Calculated properties

Task: estimate the r2SCAN with HSE06 band edges result for O vacancy in Na2UO2(P2O7) (space group Pna21) (site 4a at 0.22 0.53 0.25) (remark: further charges may be stable).
Answer: unpaired electrons (charge +2) 0.00, unpaired electrons (charge +1) 1 and unpaired electrons (charge 0) 2